cubic caesium tin bromide
functional: PBE
unit cell volume (5 atoms): 206.5 Å³

GaInZnGeN4 (I-4, No. 82)
functional: HSE06
cell volume: 196.3 Å³
number of atoms in the cell: 16

Li2BaMgP2O8 (P-3m1)
functional: SevenNet-0+D3(BJ) (machine-learned potential)
unit cell volume (Z = 1): 167.9 Å³

Zr8N9 (P6_3/mmc, No. 194)
functional: r2SCAN
volume of the conventional unit cell: 418.2 Å³
number of atoms in the cell: 34

FeCr2O4 (Fd-3m)
functional: PBEsol
cell volume (Z = 8): 562.8 Å³
volume per atom: 10.05 Å³

Pd5NiTi2 (I4/mmm, No. 139)
functional: MACE-MPA-0 (machine-learned potential)
conventional cell volume: 234.3 Å³
number of atoms in the cell: 16
volume per atom: 14.64 Å³

Ta5Nb (Cmmm, No. 65)
functional: SevenNet-l3i5 (machine-learned potential)
conventional cell volume (Z = 2): 219.9 Å³

Ru3IrO8 (Immm, No. 71)
functional: r2SCAN
conventional cell volume (24 atoms): 250.6 Å³

Cd4HgS5 (Imm2)
functional: r2SCAN
volume of the conventional unit cell: 510.2 Å³
number of atoms in the cell: 20

BiBaSe2F (P4/nmm, No. 129)
functional: SevenNet-l3i5 (machine-learned potential)
unit cell volume: 279.9 Å³
number of atoms in the cell: 10
volume per atom: 27.99 Å³

α-AgVO3 (C2/c)
functional: r2SCAN
conventional cell volume: 576.8 Å³
number of formula units Z: 8
volume per atom: 14.42 Å³

FeSO4·2H2O (Pccn, No. 56)
functional: r²SCAN+U
conventional cell volume: 445.4 Å³
number of formula units Z: 4

gallium orthotantalate (GaTaO4) (Cmmm, No. 65)
functional: HSE06
cell volume: 131.0 Å³
number of formula units Z: 2

Cs2GeCl5Br (I4mm)
functional: PBEsol
unit cell volume: 546.5 Å³
number of formula units Z: 2
volume per atom: 30.36 Å³

Al3ZnY2 (P6_3/mmc, No. 194)
functional: vdW-DF3-opt2
conventional cell volume (12 atoms): 235.4 Å³

KNa4I5 (R-3m)
functional: PET-MAD-S 1.6 (machine-learned potential)
cell volume (hexagonal axes): 1053 Å³
number of formula units Z: 3

Bi2Tl (P6/mmm, No. 191)
functional: revTPSS
conventional cell volume (Z = 1): 92.30 Å³
volume per atom: 30.77 Å³

NiRhV6 (Pm-3, No. 200)
functional: HSE06
cell volume: 101.9 Å³
number of atoms in the cell: 8

AlIn2N2Sb (P3m1, No. 156)
functional: LDA
cell volume (6 atoms): 107.5 Å³

Li3V2O10P2 (P-1, No. 2)
functional: r²SCAN+U
volume of the conventional unit cell (Z = 1): 169.5 Å³

SnBiAg2Se4 (R3m, No. 160)
functional: r2SCAN
unit cell volume (hexagonal axes): 587.8 Å³
number of formula units Z: 3
volume per atom: 24.49 Å³

ZnAuPd (I4mm, No. 107)
functional: MS-PBEl
conventional cell volume (6 atoms): 89.94 Å³
volume per atom: 14.99 Å³

Fe2As (P4/nmm)
functional: B3LYP
conventional cell volume: 91.20 Å³
number of formula units Z: 2
volume per atom: 15.20 Å³

GaInZnSe4 (I-4, No. 82)
functional: r2SCAN
volume of the unit cell (Z = 2): 364.8 Å³